* h-BN [P63/mmc]: DFT (LDA) volume of the unit cell (Z = 2) 34.37 Å³